First-principles data

| Crystal | Symmetry | Functional | Remark | Result |
|---|---|---|---|---|
| EuO(OH) | P21/m | r2SCAN+rVV10 | - | cell volume V (Z = 2) 93.36 Å³; volume per atom 11.67 Å³ |
| RuZrBiO₆ | P312 | r2SCAN | - | unit cell volume 121.6 Å³; number of formula units Z 1 |
| CrLaKO₄ | Cmme | PBE+U | - | unit-cell volume (28 atoms) 396.5 Å³ |
| AlGa₄N₅ | R3m | SevenNet-0+D3(BJ) (machine-learned potential) | - | conventional cell volume (hexagonal axes) 338.7 Å³; number of formula units Z 3; volume per atom 11.29 Å³ |
| HgZn2Te3 | Imm2 | r2SCAN+rVV10 | - | cell volume (Z = 2) 361.2 Å³ |
| WNi₂O₆ | P4₂/mnm | PBE+U | - | unit cell volume 193.1 Å³; number of formula units Z 2 |
| Zn₃MgS₄ | P4̄3m | r2SCAN | - | unit-cell volume 162.2 Å³; number of formula units Z 1 |
| CaBaSb | Pnma | r2SCAN+rVV10 | - | conventional cell volume 438.2 Å³; number of formula units Z 4 |
| HgZn₄S₅ | I4̄m2 | MACE-MPA-0 (machine-learned potential) | - | unit cell volume 429.1 Å³; number of formula units Z 2; volume per atom 21.45 Å³ |
| Ag₃LiBr₄ | C2/m | PET-MAD-S 1.6 (machine-learned potential) | - | conventional cell volume 374.7 Å³; number of formula units Z 2 |
| Pb₃BaO₄ | I4mm | r2SCAN | doubtful: it relaxed to a cell whose proportions differ from the given one's by over 8% | conventional cell volume (Z = 2) 342.2 Å³ |
| Nb12Sn3Sb | Pmmm | r2SCAN | - | cell volume V 297.4 Å³; number of atoms in the cell 16 |
| Mo₃Se₄Te₂ | Cm | rVV10 | - | volume of the conventional unit cell 414.9 Å³; number of formula units Z 2 |
| HfZrGe2O8 | C2/m | r2SCAN | - | cell volume V (24 atoms) 264.6 Å³; volume per atom 11.02 Å³ |
| SnHfSr₂O₆ | P4/mmm | PET-MAD-S 1.6 (machine-learned potential) | - | cell volume V 136.7 Å³; number of formula units Z 1; volume per atom 13.67 Å³ |
| Cs4IrS4 | C2/m | HSE06 | not the ground state | cell volume 658.6 Å³; number of formula units Z 2; volume per atom 36.59 Å³ |